According to DFT-r2SCAN, BHNa2O2 (space group Cmcm, orthorhombic) has an E_above_hull of 72 meV per atom, a cohesive energy of 4.41 eV per atom and a density of 2.19 g/cm3. According to DFT-r2SCAN, Ca6Ga2O (space group P21/c, monoclinic) has a formation energy per atom of -0.94 eV per atom. According to DFT-r2SCAN, Ge2TiY2 (space group P4/mbm, tetragonal) has a largest local spin moment inside an integration sphere of 1.44 Bohr magnetons and an energy of the most stable non-altermagnetic spin configuration with respect to the most stable altermagnetic one of -147 meV per magnetic atom. At the DFT-r2SCAN level, the Ga 2p core level of MnGa4 (space group Im-3m) (reference: gallium, in space group 64) shows a core-level binding energy referenced to the Fermi level of 1116.42 eV, a shift in binding energy of 0.02 eV, an initial-state core-level shift of -0.03 eV and a screening contribution to ΔEB of 0.05 eV. According to DFT-r2SCAN, Mg2O7PV (space group Cm, monoclinic) (T = 300 K) has a median mean free path of heat-carrying phonons of 14 nm, a median vg (heat carriers) of 3.8 km/s and a τ_median of heat-conducting phonons of 3.1 ps. According to r2SCAN+U, Ba4MnSb3O12 (space group Im-3m) has a total DOS at the Fermi energy calculated with SOC of 0.07 per eV per atom. According to MACE-MPA-0 (machine-learned potential), the CdKSnTe4Tl (010) surface (space group I222, orthorhombic) (12.6 Å thick film) has an E_surf of 0.09 J m⁻². According to DFT-r2SCAN, Mg7Ag2In (space group P3m1) has a spectral width of the indefinite-permittivity range of 0.00 eV and a mean ε2 over 800–2500 nm (interband only, no Drude term) of 31. According to r2SCAN+U, O12VW4 (space group Fmmm, orthorhombic) has a V 3d partial density of states at the Fermi level per eV per V atom of 0.022, a W 5d partial density of states at the Fermi level per eV per W atom of 0.23 and an O 2p partial density of states at the Fermi level per eV per O atom of 0.018. According to SevenNet-0 (machine-learned potential), O-site F (F(O)) (4-fold site) in Ba2O5Sc2 (space group Cm, monoclinic) (1 out of 20) (remark: doubtful: the cell, or its vacuum, may be too small for this result) has an energy of substitution of -0.22 eV. According to r2SCAN with HSE06 band edges, a tungsten disilicide/aluminum antimonide (001) Schottky contact (remark: this method failed a lab check: a barrier's change between two contacts on one III–V crystal; this method failed a lab check: a barrier's change between two nitrides or other such compounds on Si or Ge) has an electron injection barrier of 1.04 eV and a hole injection barrier of 0.53 eV. According to r2SCAN+rVV10, C12H14Cl2N2 (space group Pnnm, orthorhombic) has an electron density-of-states effective mass of 6.5 m_0, an effective density of states in the conduction band at 300 K of 4.1e+20 cm⁻³, an energy distance from the lowest conduction band to the next of 0.00 eV, a mh of 12 m_0, a density-of-states mass md* for holes of 17 m_0 and an effective valence band density of states (300 K) of 1.7e+21 cm⁻³. At the r2SCAN+SOC level, hole transport in FGaMoO4 (space group P4/nmm, tetragonal) shows a thermoelectric power (TEP) at 300 K with doping of 1e+18 per cubic centimetre of 606 uV/K, a thermoelectric power (TEP) at 300 K with doping of 1e+19 per cubic centimetre of 408 uV/K, a thermoelectric power (TEP) at 300 K with doping of 1e+20 per cubic centimetre of 218 uV/K and a thermoelectric power (TEP) at 300 K with doping of 1e+21 per cubic centimetre of 86 uV/K. According to DFT-r2SCAN, Cd2Hg2ZnSe5 (space group Cm) (+1.5% biaxial strain in the (001) plane, other dimensions held) has a ΔE vs. the undeformed cell of 4.376 meV per atom and an avg. in-plane stress (+ = tension) of 1.632 GPa. At the DFT-r2SCAN level, Cs2NaInH6 (space group Fm-3m) shows an atomic volume of 17.4 Å3/atom. At the DFT-r2SCAN level, As2CaCu2 (space group I4/mmm, tetragonal) shows a calculated bandgap energy of 0.00 eV. According to r2SCAN with HSE06 band edges, a vacancy on the P sublattice (V(P)) in chalcopyrite Ga0.5Al0.5P (remark: further charges may be stable) has a full width at half maximum of the emission band at 300 K for hole capture at charge -1 of 0.40 eV. According to DFT-r2SCAN, Ca2CoSi2 (space group C2/m, monoclinic) has a principal EFG component Vzz at the Co site of -5.11 ×10²¹ V/m², a Co-site field-gradient asymmetry parameter of 0.32, an absolute value of the nuclear quadrupole coupling constant of cobalt of 51.9 MHz and a Co NQR frequency ν_NQR (highest line) of 11.0 MHz. At the DFT-r2SCAN level, AuNiSn (space group F-43m, cubic) shows a density of states at the Fermi energy of 0.50 per eV per atom. At the r2SCAN+rVV10 level, NpS6Sb3 (space group P21/m, monoclinic) shows a number of electrons in occupied 6d states per Np atom of 2.0, a number of electrons in occupied 5f states per Np atom of 4.2, a Np 5f-band center vs. VBM (occupied states) of -0.46 eV, a number of electrons in occupied 5s states per Sb atom of 1.9, a Sb 5s-band center vs. VBM (occupied states) of -9.08 eV and a number of electrons in occupied 5p states per Sb atom of 2.4. At the PBE+U level, Li3NiCoMnO6 (space group C2) shows a unit-cell edge length a of 5.024 Å, a b of 8.702 Å, a unit-cell edge length c of 5.075 Å and a lattice parameter β of 109.35 deg. At the DFT-HSE06 level, MnSe2Zn (space group P3m1, trigonal) shows a high-frequency dielectric constant of 5.70, an optical index n of 2.39, a birefringence of 0.009, a reflectance in the transparent region below the gap of 0.168 and an electronic polarizability αe of 13.9 Å³ per formula unit. According to DFT-r2SCAN, CaLaNi4Si2 (space group P-6m2) has a real part of the dielectric constant at a wavelength of 633 nm of -2.4 and an imaginary relative permittivity (2nk) at 633 nm of 11. At the r2SCAN with HSE06's shift level, amorphous Ta18.6Ge6.2Si2.7W2.1O70.5 (remark: a learned potential made the glass) shows a calculated E_Tauc of 4.646 eV and a n at 633 nm of 1.967.